compound & symmetry & experiment & functional & bulk modulus B$_{0}$ [GPa] \\
\hline
Ge$_{2}$WF$_{8}$ & P-1, #2 & - & r2SCAN+U+rVV10 & 21 \\
Pd4Pt2Sn & C2/m & - & DFT-r2SCAN & 199 \\
Sc4SbTe3 & I4/mmm & - & r2SCAN+rVV10 & 70 \\
thenardite-type Cd$_{2}$SiO$_{4}$ & - & bulk modulus 119.5 GPa (thenardite structure, high-pressure structure refinement) & RPBE, Reuss's bound, as under hydrostatic pressure & 83 \\